Simulation summary

amorphous In0.77Sn0.18Zr0.05O1.61 was studied in r²SCAN+rVV10 (remark: a learned potential made the glass; this method failed its lab check; its conductivities tend to be low), where its Allen–Feldman κ at 600 K equals 0.916 W/(m K).

amorphous Hf73Ba27 oxynitride with 49% N was studied in r²SCAN+rVV10 (remark: a learned potential made the glass; this method failed its lab check; its conductivities tend to be low), where its Allen–Feldman κ at 100 K equals 0.341 W/(m K), its Allen–Feldman κ at 150 K equals 0.436 W/(m K), its Allen–Feldman κ at 200 K equals 0.507 W/(m K), its Allen–Feldman κ at 250 K equals 0.559 W/(m K), its Allen–Feldman κ at 400 K equals 0.644 W/(m K) and its Allen–Feldman κ at 500 K equals 0.670 W/(m K).

amorphous Zn0.69W0.19Sn0.12O1.5 was studied in r²SCAN+rVV10 (remark: a learned potential made the glass; this method failed its lab check; its conductivities tend to be low), where its Allen–Feldman κ at 600 K equals 0.767 W/(m K).

Within r²SCAN+rVV10, amorphous Ge0.13Se0.57S0.3 (remark: a learned potential made the glass; this method failed its lab check; its conductivities tend to be low) is found to have an Allen–Feldman κ at 600 K of 0.127 W/(m K).

Within r²SCAN+rVV10, amorphous Al0.54Ba0.25Si0.16B0.05O1.46 (remark: a learned potential made the glass; this method failed its lab check; its conductivities tend to be low) is found to have an Allen–Feldman κ at 100 K of 0.342 W/(m K), an Allen–Feldman κ at 150 K of 0.475 W/(m K), an Allen–Feldman κ at 200 K of 0.569 W/(m K), an Allen–Feldman κ at 250 K of 0.636 W/(m K), an Allen–Feldman κ at 400 K of 0.750 W/(m K) and an Allen–Feldman κ at 500 K of 0.787 W/(m K).

amorphous zirconium lanthanum oxynitride (La/(Zr+La) = 0.18, N/(N+O) = 0.42) was studied in r²SCAN+rVV10 (remark: a learned potential made the glass; this method failed its lab check; its conductivities tend to be low), where its Allen–Feldman κ at 600 K equals 1.04 W/(m K).

amorphous hafnium zirconium oxynitride (Zr/(Hf+Zr) = 0.47, N/(N+O) = 0.13) was studied in r²SCAN+rVV10 (remark: a learned potential made the glass; this method failed its lab check; its conductivities tend to be low), where its Allen–Feldman κ at 100 K equals 0.432 W/(m K), its Allen–Feldman κ at 150 K equals 0.608 W/(m K), its Allen–Feldman κ at 200 K equals 0.739 W/(m K), its Allen–Feldman κ at 250 K equals 0.833 W/(m K), its Allen–Feldman κ at 400 K equals 0.983 W/(m K) and its Allen–Feldman κ at 500 K equals 1.03 W/(m K).

amorphous Zr50Ta28Nb22 oxide was studied in r²SCAN+rVV10 (remark: a learned potential made the glass; this method failed its lab check; its conductivities tend to be low), where its Allen–Feldman κ at 100 K equals 0.413 W/(m K), its Allen–Feldman κ at 150 K equals 0.576 W/(m K), its Allen–Feldman κ at 200 K equals 0.697 W/(m K), its Allen–Feldman κ at 250 K equals 0.784 W/(m K), its Allen–Feldman κ at 400 K equals 0.931 W/(m K) and its Allen–Feldman κ at 500 K equals 0.978 W/(m K).

Within r²SCAN+rVV10, amorphous Zn0.74Ge0.26O1.26 (remark: a learned potential made the glass; this method failed its lab check; its conductivities tend to be low) is found to have an Allen–Feldman κ at 100 K of 0.446 W/(m K), an Allen–Feldman κ at 150 K of 0.562 W/(m K), an Allen–Feldman κ at 200 K of 0.634 W/(m K), an Allen–Feldman κ at 250 K of 0.682 W/(m K), an Allen–Feldman κ at 400 K of 0.755 W/(m K) and an Allen–Feldman κ at 500 K of 0.776 W/(m K).

Within r²SCAN+rVV10, amorphous Al78Hf16Ta6 oxide (remark: a learned potential made the glass; this method failed its lab check; its conductivities tend to be low) is found to have an Allen–Feldman κ at 100 K of 0.420 W/(m K), an Allen–Feldman κ at 150 K of 0.671 W/(m K), an Allen–Feldman κ at 200 K of 0.874 W/(m K), an Allen–Feldman κ at 250 K of 1.03 W/(m K), an Allen–Feldman κ at 400 K of 1.29 W/(m K) and an Allen–Feldman κ at 500 K of 1.38 W/(m K).

glassy Ge31As22Se21S26 (at.%) was studied in r²SCAN+rVV10 (remark: a learned potential made the glass; this method failed its lab check; its conductivities tend to be low), where its Allen–Feldman κ at 100 K equals 0.163 W/(m K), its Allen–Feldman κ at 150 K equals 0.176 W/(m K), its Allen–Feldman κ at 200 K equals 0.182 W/(m K), its Allen–Feldman κ at 250 K equals 0.186 W/(m K), its Allen–Feldman κ at 400 K equals 0.190 W/(m K) and its Allen–Feldman κ at 500 K equals 0.190 W/(m K).

amorphous Ge0.5Si0.11Sb0.09S0.3 was studied in r²SCAN+rVV10 (remark: a learned potential made the glass; this method failed its lab check; its conductivities tend to be low), where its Allen–Feldman κ at 600 K equals 0.242 W/(m K).

Within r²SCAN+rVV10, amorphous Si–N (89 at.% Si and 11 at.% N, mass density 2.247 g cm⁻³) (remark: a learned potential made the glass; this method failed its lab check; its conductivities tend to be low) is found to have an Allen–Feldman κ at 100 K of 0.439 W/(m K), an Allen–Feldman κ at 150 K of 0.580 W/(m K), an Allen–Feldman κ at 200 K of 0.658 W/(m K), an Allen–Feldman κ at 250 K of 0.705 W/(m K), an Allen–Feldman κ at 400 K of 0.765 W/(m K) and an Allen–Feldman κ at 500 K of 0.781 W/(m K).

amorphous C-H-Si (28 at.% H and 14 at.% Si, balance C, mass density 1.901 g cm⁻³) was studied in r²SCAN+rVV10 (remark: a learned potential made the glass; this method failed its lab check; its conductivities tend to be low), where its Allen–Feldman κ at 600 K equals 1.16 W/(m K).

amorphous Si-H-N (40 at.% H and 15 at.% N, balance Si, mass density 2.065 g cm⁻³) was studied in r²SCAN+rVV10 (remark: a learned potential made the glass; this method failed its lab check; its conductivities tend to be low), where its Allen–Feldman κ at 600 K equals 0.678 W/(m K).

Within r²SCAN+rVV10, amorphous Si0.77Mg0.23O1.77 (remark: a learned potential made the glass; this method failed its lab check; its conductivities tend to be low) is found to have an Allen–Feldman κ at 600 K of 1.05 W/(m K).